Compound  Space group  System  Functional  Share of the lattice thermal conductivity that is tunnelling between modes at 300 K by the Boltzmann equation in a learned potential, with one element's mass changed [%]  Share of the heat-carrying phonons' scattering that is by four-phonon collisions at 300 K by the Boltzmann equation in a learned potential, with one element's mass changed [%]  Free path beyond which half of the heat is carried at 300 K by the Boltzmann equation in a learned potential, with one element's mass changed [nm]  Lattice thermal conductivity along a at 300 K by the Boltzmann equation in a learned potential, with one element's mass changed [W/(m K)]  Lattice thermal conductivity along b at 300 K by the Boltzmann equation in a learned potential, with one element's mass changed [W/(m K)]  Lattice thermal conductivity along c at 300 K by the Boltzmann equation in a learned potential, with one element's mass changed [W/(m K)]
Mg2NbO2F3  Pmn2_1, orthorhombic  temperature: 300, mass of: Nb, mass: 24.3  Boltzmann equation in PET-MAD, on a structure that the potential relaxed and DFT didn't, with Nb's mass set to 24.3  3.97  5.5  18.0  18.82  5.01  11.34